Calculations on TeOF2 in P21 with r²SCAN yield a strongest infrared line of 674 cm-1, a strongest infrared line's intensity of 424 km/mol, a total infrared intensity of 2070 km/mol and a highest polar longitudinal frequency of 819 cm-1.
With r²SCAN+U, we obtain for U2NpO6 in #164 a site moments (U) of 1.70 μB and a site moments (Np) of 2.71 μB.
With r²SCAN, we obtain for Cr3Ir7 in C2/m a states at Fermi level with spin-orbit coupling of 0.65 per eV per atom and a cohesive energy with spin-orbit coupling of 5.76 eV/atom.
Calculations on PdAlCrO6 in #102 with r²SCAN yield a vibrational free energy (50 K) of 82 meV/atom, a vibrational free energy (100 K) of 82 meV/atom, a vibrational free energy (200 K) of 77 meV/atom, a vibrational free energy (298 K) of 67 meV/atom, a vibrational free energy (600 K) of 2 meV/atom and a vibrational free energy (1000 K) of -138 meV/atom.
With r²SCAN+rVV10 with HSE06 band edges, we obtain for a vanadium atom occupying a Mg lattice site in wurtzite magnesium selenide an emission width at 300 K (hole capture at charge 0) of 0.40 eV.
With EAM (force field), we obtain for CoFe8 in #139 a lowest optical phonon at the zone centre (negative if imaginary) of 139.9 cm⁻¹.
With r²SCAN+U, we obtain for TlNiF6 in #2 a magnetic moment of 0.1 μB per atom.
With r²SCAN+U, we obtain for pyrochlore Er2Mn2O7 a Curie temperature without 4f moments of 55 K, a mean field temperature without 4f moments of 91 K, a Curie Weiss temperature without 4f moments of 91 K, a magnon bandwidth of 22 meV, a spin wave stiffness of 27 meV Å² and an exchange stiffness of 0.54 pJ/m.
With PBEsol + spin-orbit coupling, we obtain for CaLaSn2 in #38 a superconducting temperature at other mu star (0.10) of 0.33 K and a superconducting temperature at other mu star (0.16) of 0.00 K.
With r²SCAN+U, we obtain for neptunia in #225 a nearest neighbours (Np–O) of 2.36 Å.
With HSE, we obtain for Li2SnTe3 in #44 a density of 4.397 g/cm³, a mean distance to the nearest neighbour of 2.731 Å, a lattice constant a of 4.450 Å, a lattice constant b of 13.52 Å, a lattice constant c of 6.467 Å and a mean distance from the Sn site to its 4 nearest neighbours of 2.777 Å.
Calculations on Mo3Re5 in #123 with LDA yield a density of states within about 0.2 eV of the Fermi level of 0.877 states/eV per atom.
With evGW0@r²SCAN, we obtain for MgTiCl6 in P-3 a theoretical band gap of 4.8 eV.
With r²SCAN, we obtain for non-crystalline Se0.62As0.31Ge0.07 (remark: a learned potential made the glass) a static dielectric constant of 9.722.
Calculations on Pm-3m HoMg(110) on Im-3m W(110) with r²SCAN+rVV10 yield a work of separation of 3.24 J/m², a shortest distance across of 2.76 Å and a contact potential of -1.32 eV.
With rev-vdW-DF2, we obtain for VSeS in #6 (same cell size and shape as TaSeS) a density of states within about 0.4 eV of the Fermi level of 0.625 states/eV per atom, a spin polarisation near the Fermi level of 3.23 % and a largest spin moment on one atom of 0.862 μB.
With r²SCAN+rVV10, we obtain for K2SrSnSe4 in #121 a nearest neighbours (Sn–Se) of 2.56 Å, a nearest neighbours (Sr–Se) of 3.06 Å and a nearest neighbours (K–Se) of 3.26 Å.
With r²SCAN, we obtain for HgBeSe2 in #33 a bulk modulus of 63 GPa.
Calculations on BaLaAgTeS2 in Cmcm with r²SCAN+rVV10 yield a formation energy of -1.8 eV per atom.
Calculations on amorphous ZrO2 covered by crystalline VN with r²SCAN (remark: a learned potential made the glass; this method failed its lab check) yield an effective work function of 3.833 eV.
Calculations on ScPtAg2 in #139 with r²SCAN yield a states at the Fermi level of 0.40 per eV per atom.
With r²SCAN with HSE06's shift, we obtain for non-crystalline Sn0.52Ga0.24Zn0.24O1.64 (remark: a learned potential made the glass) a refractive index at 633 nm of 2.031.
With r²SCAN, we obtain for the (131) Y6Se5S surface in #12 an adsorption energy of whole H2 in r2SCAN of -0.12 eV.
Calculations on HfVAl in Imma with r²SCAN + spin-orbit coupling yield a magnetic anisotropy constant of 1.83 MJ/m³ and a magnetic anisotropy energy of 0.60 meV per magnetic atom.